Simulation summary

| formula | space group | theory | hole Fröhlich coupling constant | Eb (hole polaron) [meV] | h⁺ polaron eff. mass [m0] | mean longitudinal optical phonon energy [meV] |
|---|---|---|---|---|---|---|
| zinc indium telluride (ZnIn2Te4) | I-42m, No. 121 | r2SCAN+rVV10 and r2SCAN | 0.508 | 10 | 0.48 | 20 |
| Ba2ZnBiP | P2_1/m, No. 11 | r2SCAN+rVV10 and r2SCAN | 0.687 | 12 | 0.19 | 18 |